Y3Au4Al4 (Immm) was studied in r2SCAN, where its energy above the convex hull equals 87 meV/atom, its cohesive energy of the solid equals 4.43 eV/atom, its total density of states (TDOS) at EF equals 0.48 per eV per atom, its band value of the electronic specific heat coefficient equals 12.3 mJ/(mol K²), its calculated density equals 8.55 g cm⁻³ and its formation enthalpy with spin-orbit coupling equals -0.780 eV/atom.

Within r2SCAN, Sc6Ga3Al (P21/m) is found to have an energy above the convex hull of 87 meV/atom, a cohesive energy of the solid of 4.13 eV/atom, a total density of states (TDOS) at EF of 0.62 per eV per atom, a band value of the electronic specific heat coefficient of 14.6 mJ/(mol K²) and a calculated density of 4.21 g cm⁻³.

HfRuIn5 (P4/mmm) was studied in r2SCAN, where its energy above the convex hull equals 101 meV/atom, its cohesive energy of the solid equals 3.68 eV/atom, its total density of states (TDOS) at EF equals 0.42 per eV per atom, its band value of the electronic specific heat coefficient equals 7.00 mJ/(mol K²), its calculated density equals 9.43 g cm⁻³ and its formation enthalpy with spin-orbit coupling equals -0.165 eV/atom.

LaRh3Sn2 (P6/mmm) was studied in r2SCAN, where its energy above the convex hull equals 56 meV/atom, its cohesive energy of the solid equals 5.17 eV/atom, its total density of states (TDOS) at EF equals 0.42 per eV per atom, its band value of the electronic specific heat coefficient equals 5.94 mJ/(mol K²), its calculated density equals 9.44 g cm⁻³ and its formation enthalpy with spin-orbit coupling equals -0.704 eV/atom.